First-principles data

formula  symmetry  theory  highest polar LO phonon frequency [1/cm]
CuC4ONH7Cl  C2/m  r2SCAN and r2SCAN+rVV10  3145
Zn2GeSiN4  #82  r²SCAN  936
Li4SeO5  #15  r²SCAN  830
SrAlB3O7  #67  r²SCAN  1383
Ni5SnO4(BO3)2  Pnma  r2SCAN+U and HSE06  1359
calcium zirconium oxide Ca6ZrO8  #225  r²SCAN  597
WMoTe2Se2  #187  r2SCAN and r2SCAN+rVV10  297
CaFe3(CO3)4  #146  r2SCAN+U and HSE06  1597
lanthanum silver magnesium telluride LaAgMgTe3  #11  r2SCAN and r2SCAN+rVV10  228
barium scandium aluminum telluride Ba2ScAlTe5  #36  r2SCAN and r2SCAN+rVV10  358
Bi2Cu2O2SeS  #99  r²SCAN  504
Sr5CaAl2O8F2  #42  r²SCAN  832
SrV3(BO3)4  #1  PBEsol+U  1357
gallium vanadium oxide GaVO4  #30  r²SCAN  873
Sr5(AsO4)3Cl apatite  -  r²SCAN  876
schafarzikite-type MnSb2O4  -  r2SCAN+U and HSE06  705